First-principles data

Within r2SCAN+D3(BJ), S1 Se3 Sn1 V1 (space group Cm) (on the lattice of ZrSnSSe3) (remark: doubtful: the cells may differ in a second way, such as a distortion that only some of them made, so their differences needn't come from the stated change) is found to have a frequency of the lowest Γ-point optical mode (negative values denote imaginary frequencies) of -52.30 cm⁻¹. Within PBEsol, As1 Cu3 S4 (space group Pmn2₁) (+1% biaxial strain in the (100) plane, other dimensions held) is found to have a frequency of the lowest Γ-point optical mode (negative values denote imaginary frequencies) of 62.65 cm⁻¹. In3Ga4Sb7 (space group R3m) was studied in PBEsol, where its frequency of the lowest Γ-point optical mode (negative values denote imaginary frequencies) equals 22.17 cm⁻¹, its mean κ_lat (T = 300 K) equals 8.908 W/m·K, its lattice thermal conductivity perpendicular to the c axis at room temperature equals 9.672 W/m·K, its lattice thermal conductivity parallel to c (300 K) equals 7.381 W/m·K and its average κ_L at room temperature (isotopically pure) equals 8.986 W/m·K. F6 In1 Y1 (space group Fm3̄m) was studied in SevenNet-0 (machine-learned potential), where its frequency of the lowest Γ-point optical mode (negative values denote imaginary frequencies) equals -27.82 cm⁻¹. Within PBEsol, Ag2 K2 Se1 Te1 (space group P6̄m2) is found to have a frequency of the lowest Γ-point optical mode (negative values denote imaginary frequencies) of 39.35 cm⁻¹. Within HSE06, Ir1 Ti4 (space group I4/m) is found to have a frequency of the lowest Γ-point optical mode (negative values denote imaginary frequencies) of 137.0 cm⁻¹. Within r2SCAN, Ag1 Cu1 Ga2 S1 Te3 (space group Cm) (+3% biaxial strain in the (001) plane) is found to have a frequency of the lowest Γ-point optical mode (negative values denote imaginary frequencies) of 45.79 cm⁻¹. Li1 O1 P1 Sr2 (space group P4/mmm) was studied in SevenNet-0+D3(BJ) (machine-learned potential), where its frequency of the lowest Γ-point optical mode (negative values denote imaginary frequencies) equals 58.32 cm⁻¹.